Simulation summary

1. Be2Pb2AsP3 (#5): r²SCAN density ρ 5.79 g cm⁻³, ΔE vs. competing phases 175 meV per atom, atomization energy per atom 3.38 eV per atom
2. BaAg2SiO4 (I-42m): r²SCAN density ρ 6.29 g cm⁻³
3. Li3SbSe4 (#31): r2SCAN+rVV10 density ρ 3.81 g cm⁻³, ΔE vs. competing phases 12 meV per atom, atomization energy per atom 3.19 eV per atom
4. amorphous Si95Ti5 oxide: r2SCAN+rVV10 (remark: a learned potential made the glass) density ρ 2.240 g cm⁻³, Young's modulus 67.032 GPa, mean cationic coordination number ⟨CN⟩ 4.025, mean nearest-neighbour bond distance 1.632 Å, formation energy per atom (E_form) -2.986 eV per atom
5. Ag2MoO5 (#15): r²SCAN density ρ 5.30 g cm⁻³
6. LiCu2Bi8Sb (P-3m1): r2SCAN+rVV10 density ρ 9.20 g cm⁻³, ΔE vs. competing phases 49 meV per atom, atomization energy per atom 2.79 eV per atom, electronic density of states at the Fermi level N(EF) 0.165 per eV per atom
7. La2CrO6 (C2/c): r2SCAN+rVV10 density ρ 5.59 g cm⁻³, ΔE vs. competing phases -93 meV per atom, atomization energy per atom 6.34 eV per atom
8. Ni4Si3 (#62): r²SCAN density ρ 6.45 g cm⁻³, ΔE vs. competing phases 118 meV per atom, atomization energy per atom 5.04 eV per atom, electronic density of states at the Fermi level N(EF) 0.34 per eV per atom